{"formula": "rhombohedral Ba6 Ni5 O15", "sg": "R32", "case": "silver replacing nickel (site 2 of 3), on 1 of 5 sublattice sites", "xc": "r2SCAN meta-GGA", "a [angstrom]": 9.998, "cell parameter along the c axis [angstrom]": 13.04, "doped-site bond distance d_avg, averaged over the 6 nearest neighbours [angstrom]": 2.171, "change in cell volume per atom [%]": 3.797}
{"formula": "trigonal Mo1 Re1 Se6 Ti1", "sg": "P3m1", "xc": "PBEsol+SOC", "net magnetization [μB/atom]": 0.0}
{"formula": "Zr2PtS6", "sg": "P-3m1", "case": "+3% uniaxial strain along [1-100]", "xc": "MN15", "calculated band gap [eV]": 2.8}
{"formula": "hexagonal Ca1 P1 Pt1", "sg": "P6̄m2", "xc": "r2SCAN meta-GGA", "calculated band gap [eV]": 0.0}
{"formula": "hexagonal Ce1 Tl1 Zn1", "sg": "P6₃/mmc", "xc": "r2SCAN meta-GGA", "average Bader charge of Ce [e]": 1.37, "average Bader charge of Zn [e]": -0.29, "average Bader charge of Tl [e]": -1.08}
{"formula": "monoclinic Ag1 Cu2 O10 S2", "sg": "C2/m", "xc": "r2SCAN meta-GGA", "remark": "has imaginary modes; without LO-TO splitting", "top zone-centre optical mode [cm⁻¹]": 1241}
{"formula": "rhombohedral H2 Na1 Pt1 Rb1", "sg": "R3m", "xc": "MACE-MPA-0+D3(BJ) (machine-learned potential)", "elastic constant C44 [GPa]": 1.10, "Poisson's ratio (Hill)": 0.449, "polycrystalline P-wave velocity [km s⁻¹]": 2.261, "isotropic aggregate V_S [km s⁻¹]": 0.690, "Debye temperature Θ_D from the average sound velocity [K]": 81.96}
{"formula": "La6PdZn5", "sg": "Cmmm", "xc": "r2SCAN meta-GGA", "interband imaginary permittivity ε″ at 0.5 eV": 82, "interband imaginary permittivity ε″ at 0.75 eV": 41, "interband imaginary permittivity ε″ at 1 eV": 29, "interband imaginary permittivity ε″ at 1.25 eV": 28, "interband imaginary permittivity ε″ at 1.5 eV": 25, "interband imaginary permittivity ε″ at 2 eV": 20}
{"formula": "monoclinic Ca1 F5 V1", "sg": "P2₁/c", "xc": "r2SCAN+U", "compression modulus [GPa]": 56}
{"formula": "hexagonal barium aluminate", "sg": "P6₃", "case": "fluorine replacing oxygen, Wyckoff position 6c at (-0.0, 0.82, 0.73), growth conditions giving the defect its lowest formation energy", "xc": "r2SCAN with HSE06 band edges", "formation energy at the VBM for charge state +1 [eV]": -3.32, "formation energy at the VBM for charge state 0 [eV]": 2.30, "formation energy at the VBM for charge state -1 [eV]": 6.54}
{"formula": "monoclinic Ba2 F4 Mo1 O3", "sg": "Cc", "xc": "r2SCAN meta-GGA", "r²SCAN energy gap without spin-orbit interaction [eV]": 3.64}
{"formula": "TaNi2Ru", "sg": "P4/mmm", "xc": "r2SCAN meta-GGA", "DOS at the Fermi level [per eV per atom]": 0.64}